Computed values

Task: estimate the LDA result for BeO2 (space group Pa-3).
Answer: average high-frequency dielectric constant 3.809, long-wavelength index of refraction (isotropic average) 1.952 and birefringence n_∥ − n_⊥ relative to the optic axis 0.000

Q: What does GGA-PBEsol give for TiSi2C3 (space group I-4m2) (remark: doubtful)?
A: The average high-frequency dielectric constant is 10.99 and the long-wavelength index of refraction (isotropic average) is 3.316.

Q: What does r2SCAN+D3(BJ) give for ordered Cd0.5Mg0.5S0.5Se0.5 (space group Pmn21)?
A: The average high-frequency dielectric constant is 4.780 and the long-wavelength index of refraction (isotropic average) is 2.186.

Task: estimate the r2SCAN+D3(BJ)-ATM result for Ag3ScCl6 (space group R-3).
Answer: average high-frequency dielectric constant 3.984, long-wavelength index of refraction (isotropic average) 1.996 and birefringence n_∥ − n_⊥ relative to the optic axis -0.022